Calculated properties

| Formula | Space group | Method | Result |
|---|---|---|---|
| RhCuAl4 | P4/mmm, tetragonal | MACE-MPA-0 (machine-learned potential) | unit cell volume (Z = 1) 99.67 Å³; volume per atom 16.61 Å³ |
| CsK2OI | Cmcm | r2SCAN+rVV10 | unit cell volume 678.8 Å³; number of atoms in the cell 20 |
| Ir4P3N5 | P1, triclinic | PBEsol | unit cell volume (Z = 1) 134.3 Å³; volume per atom 11.19 Å³ |
| SrNpZrO6 | P-31c, trigonal | r2SCAN+U | unit cell volume 283.0 Å³; number of formula units Z 2 |
| IrRhNiAl3 | P4mm | LDA | unit cell volume 75.09 Å³; number of formula units Z 1 |
| Ge | Ia-3, cubic | Tersoff (force field) | unit-cell volume 335.6 Å³; number of atoms in the cell 16 |
| NbAl | Cmmm | r²SCAN | unit cell volume 66.60 Å³; number of atoms in the cell 4 |
| willemite-II Si3N4 | I-43d | PBE | volume of the conventional unit cell 273.6 Å³; number of atoms in the cell 28 |
| W3N5 | Cm, monoclinic | r²SCAN | unit cell volume (96 atoms) 1057 Å³ |
| LaScAl2O6 | I-42m, tetragonal | PBE | volume of the conventional unit cell (20 atoms) 208.5 Å³ |
| MgAl2Si6 | Pm, monoclinic | r²SCAN | cell volume 183.3 Å³; number of formula units Z 1 |
| La3PdO | Pnma, orthorhombic | r²SCAN | unit cell volume (Z = 4) 494.6 Å³; volume per atom 24.73 Å³ |
| LuCuSi | P-6m2, hexagonal | r²SCAN | cell volume V 209.6 Å³; number of formula units Z 4; volume per atom 17.47 Å³ |
| GaAl2Sb3 | Cm, monoclinic | PET-MAD-S 1.6 (machine-learned potential) | unit cell volume 704.4 Å³; number of atoms in the cell 24 |
| HfSeS | P3m1 | r2SCAN+D3(BJ) | cell volume V 71.31 Å³; number of formula units Z 1 |
| Nb3MoTe2 | P4mm, tetragonal | rev-vdW-DF2 | unit cell volume (Z = 1) 126.9 Å³ |